Computed values

hexagonal Ta5Si3 / DFT-PBEsol / unit cell volume (Z = 2) 252.7 Å³
ScFe4P2 (space group P4_2/mnm, No. 136) / MACE-MPA-0 (machine-learned potential) / unit cell volume 170.4 Å³ / number of atoms in the cell 14
La3Tl3S3Te2Se (space group Cm, No. 8) / DFT-PBEsol / unit cell volume 747.5 Å³ / number of formula units Z 2
K2PmInCl6 (space group R3, No. 146) / r2SCAN+rVV10 / unit cell volume (hexagonal axes, 30 atoms) 988.8 Å³
InSn2Sb3 (space group I4/mmm, No. 139) / r2SCAN+rVV10 / unit cell volume (12 atoms) 338.4 Å³ / volume per atom 28.20 Å³
LaAgZn2 (space group Pnma) / DFT-PBEsol / unit cell volume 320.1 Å³ / number of atoms in the cell 16
BaSeSO6 (space group R3, No. 146) / SevenNet-0+D3(BJ) (machine-learned potential) / unit cell volume (hexagonal axes, 27 atoms) 550.3 Å³
Y2Hf2GeSi (space group P4mm, No. 99) / PET-OMat-S (machine-learned potential) / unit cell volume 135.1 Å³ / number of formula units Z 1
TcIn (space group P4/nmm, No. 129) / r2SCAN+rVV10 / unit cell volume 73.44 Å³ / number of atoms in the cell 4
rutile RuO2 / DFT-PBEsol / unit cell volume 61.72 Å³ / number of atoms in the cell 6
Sm2Co2Si2B (space group C2/m) / DFT (r2SCAN) / unit cell volume 227.8 Å³ / number of formula units Z 2
ω-Ta / DFT (LDA) / unit cell volume (3 atoms) 52.88 Å³ / volume per atom 17.63 Å³